Calculated properties

compound & symmetry & functional & conventional cell volume [Å³] & number of formula units Z & volume per atom [Å³] \\
\hline
K$_2$Se & Pnma & GGA-PBEsol & 398.3 & 4 & 33.19 \\